Within r²SCAN, a (101) slab of Zr4N3 (I4/mmm) (outermost layer half a layer of Zr, subsurface ZrN) is found to have a tensile surface stress averaged over directions of 1.4 N/m. A (101) slab of CeRu2Si2 (I4/mmm) (outermost layer half a layer of Ce, subsurface Ru) was studied in r²SCAN, where its tensile surface stress averaged over directions equals 1.2 N/m. Within r²SCAN, a (100) slab of La4N2S3 (Pnnm) (outermost layer half a layer of S, subsurface N) is found to have a tensile surface stress averaged over directions of 0.6 N/m. Within r²SCAN, a (110) slab of Ti4C3O (Cmmm) (outermost layer half a layer of CO, subsurface 2 Ti) is found to have a tensile surface stress averaged over directions of -1.4 N/m. Within r²SCAN, a (100) slab of UPt4Au (F-43m) (outermost layer half a layer of Au, subsurface 2 Pt) is found to have a tensile surface stress averaged over directions of 1.5 N/m. The (001) surface of Sc7Te (Cmcm) (ending in half a plane of ScTe over Sc) was studied in r²SCAN, where its tensile surface stress averaged over directions equals -0.2 N/m. Within r²SCAN, a (011) slab of Ca3SiO (Imma) (outermost layer half a layer of O, subsurface 2 Ca) is found to have a tensile surface stress averaged over directions of -0.6 N/m. A (010) slab of CaW2O6 (Pmn21) (outermost layer 2 O, subsurface Ca) was studied in r²SCAN, where its tensile surface stress averaged over directions equals -0.4 N/m.